[r2SCAN] CdHgS4Zn2 in Amm2: lowest zone-center optical phonon frequency (negative if imaginary) = 27.77 cm-1, lattice thermal conductivity at room temperature, averaged over x, y and z = 3.530 W/mK, κ_l,avg (300 K, no isotope scattering) = 3.646 W/mK
[PBEsol] Mg2Zn3 in R-3m: lowest zone-center optical phonon frequency (negative if imaginary) = 57.94 cm-1
[vdW-DF2] Ag2In3 in P-3m1: lowest zone-center optical phonon frequency (negative if imaginary) = 25.11 cm-1
[PBEsol] half-Heusler MgPtSn: lowest zone-center optical phonon frequency (negative if imaginary) = 145.1 cm-1
[SevenNet-0 (machine-learned potential)] OsP4 in C2221: lowest zone-center optical phonon frequency (negative if imaginary) = 77.06 cm-1
[PBEsol] InSbSn in P3m1, +1.5% [0001] uniaxial strain: lowest zone-center optical phonon frequency (negative if imaginary) = 84.09 cm-1
[PBEsol] RbSnAlF6 in P1: lowest zone-center optical phonon frequency (negative if imaginary) = 52.93 cm-1, average ε_∞ = 2.466, long-wavelength index of refraction (isotropic average) = 1.570
[Stillinger-Weber (force field)] S2SeTeZn4 in R3m: lowest zone-center optical phonon frequency (negative if imaginary) = 53.86 cm-1
[PBEsol] Ba2Ga2O5 in C2/m: lowest zone-center optical phonon frequency (negative if imaginary) = 73.19 cm-1, average ε_∞ = 4.240, lattice thermal conductivity at room temperature, averaged over x, y and z = 2.689 W/mK, κ_l,avg (300 K, no isotope scattering) = 2.692 W/mK, long-wavelength index of refraction (isotropic average) = 2.059
[r2SCAN] Ag2GeHgTe4 in I-42m: lowest zone-center optical phonon frequency (negative if imaginary) = 21.03 cm-1
[PBEsol] CuHf5 in P4/mmm: lowest zone-center optical phonon frequency (negative if imaginary) = 50.90 cm-1
[LDA] Cu2MgZn in Fm-3m: lowest zone-center optical phonon frequency (negative if imaginary) = 130.0 cm-1
[PBEsol] Al4BiNP2 in Pmm2: lowest zone-center optical phonon frequency (negative if imaginary) = 40.27 cm-1
[SevenNet-l3i5 (machine-learned potential)] InAl4P5 in I-4: lowest zone-center optical phonon frequency (negative if imaginary) = 104.0 cm-1
[r2SCAN] BaSrLa2Se6 in Cm: lowest zone-center optical phonon frequency (negative if imaginary) = 43.32 cm-1, average ε_∞ = 5.397, long-wavelength index of refraction (isotropic average) = 2.323
[r2SCAN] Al4AsSb3 in R-3m, under an applied pressure of 1.5 GPa: lowest zone-center optical phonon frequency (negative if imaginary) = 60.93 cm-1